Calculated properties

r²SCAN run on TiAlC2 [P4/mmm] finished: lowest zone-center optical phonon frequency (negative if imaginary) = 239.4 1/cm, mean linear thermal expansivity at room temperature = 8.356 10⁻⁶/K, in-plane (⊥ c) coefficient of linear thermal expansion at room temperature = 7.106 10⁻⁶/K, linear thermal expansion coefficient parallel to the c axis at room temperature = 10.86 10⁻⁶/K, Grüneisen parameter at room temperature = 1.829, Cp at room temperature = 75.80 J/(mol K)
GGA-PBEsol run on tetragonal ordered MgS0.8Se0.2 [I4/mmm] finished: lowest zone-center optical phonon frequency (negative if imaginary) = 76.71 1/cm, mean linear thermal expansivity at room temperature = 15.25 10⁻⁶/K, Grüneisen parameter at room temperature = 1.641, Cp at room temperature = 46.54 J/(mol K), S_298.15 = 55.64 J/(mol K)